Computed values

crystal & space group & functional & remark & result \\
\hline
LaYO4 & P1 & r2SCAN+rVV10 & - & cell volume (Z = 2) 168.0 Å³; volume per atom 14.00 Å³ \\
Sr$_2$NbZrO$_6$ & P4/mmm, #123 & MACE-MPA-0 (machine-learned potential) & - & cell volume V 141.7 Å³; number of formula units Z 1 \\
SrCa$_3$Pb$_2$Sn$_2$Po$_6$Te$_2$ & Fmmm, #69 & r²SCAN & - & cell volume V 2279 Å³; number of formula units Z 4 \\
simple cubic antimony & - & SevenNet-0 (machine-learned potential) & - & volume of the unit cell 29.98 Å³; number of atoms in the cell 1 \\
Mg4PtCu2 & R-3m & r²SCAN & - & conventional cell volume (hexagonal axes, 21 atoms) 358.5 Å³ \\
LuPtP & Pnma, #62 & r²SCAN & - & unit cell volume (12 atoms) 207.1 Å³ \\
Cs$_8$Au$_3$Cl$_4$ & C2/m, #12 & r2SCAN+rVV10 & - & unit cell volume (Z = 2) 1396 Å³ \\
Sn$_2$SiGe$_3$ & P3m1, #156 & optB88-vdW & - & volume of the unit cell 166.8 Å³; number of formula units Z 1 \\
PuNi$_2$Ge$_2$ & P4/nmm, #129 & r²SCAN & - & conventional cell volume (Z = 2) 160.3 Å³ \\
CaAgAs$_2$ & P4/nmm, #129 & vdW-DF-cx & - & cell volume (8 atoms) 164.7 Å³; volume per atom 20.59 Å³ \\
Bi2Te & P-3m1 & r2SCAN+rVV10 & - & volume of the conventional unit cell (9 atoms) 314.9 Å³ \\
CaLaPdAg & Pm, #6 & optB88-vdW & - & unit cell volume (4 atoms) 102.6 Å³ \\
Cd3Mg3Se5Te & P3m1 & HSE06 & - & conventional cell volume 345.6 Å³; number of formula units Z 1 \\
SnGeTiO$_6$ & P312, #149 & SOGGA11 & - & conventional cell volume (9 atoms) 96.55 Å³; volume per atom 10.73 Å³ \\
NaAg$_7$Hf$_4$(PO$_4$)$_8$ & P1, #1 & r2SCANh & - & conventional cell volume (Z = 1) 736.8 Å³; volume per atom 14.17 Å³ \\
cuprous chromite & R$\bar{3}$m, #166 & LDA & not the ground state & volume of the unit cell (hexagonal axes, 12 atoms) 124.3 Å³; volume per atom 10.36 Å³ \\
Cu$_2$ZnHfTe$_4$ & P$\bar{4}$2m, #111 & r²SCAN & - & volume of the conventional unit cell 224.9 Å³; number of formula units Z 1; volume per atom 28.11 Å³ \\
PbZn2S2Se & I-4m2 & PBEsol & - & unit cell volume 296.1 Å³; number of formula units Z 2 \\
α-Ga2O3 & R-3c & PBEsol & - & unit cell volume (hexagonal axes, 30 atoms) 292.1 Å³ \\
In$_3$GaO$_6$ & R3, #146 & PBEsol & - & cell volume V (hexagonal axes) 358.3 Å³; number of formula units Z 3 \\
Ta$_2$RuAu & Fm$\bar{3}$m, #225 & r²SCAN & - & conventional cell volume (16 atoms) 269.8 Å³ \\
CoTeO$_4$ & I4$_1$md, #109 & r2SCAN+U & - & volume of the conventional unit cell (24 atoms) 267.6 Å³; volume per atom 11.15 Å³ \\
Cu2NI & C2 & PBEsol & - & volume of the conventional unit cell 154.5 Å³; number of formula units Z 2 \\
CuYTe$_2$ & R3m, #160 & r2SCAN+D3(BJ) & - & unit cell volume (hexagonal axes) 386.3 Å³; number of atoms in the cell 12 \\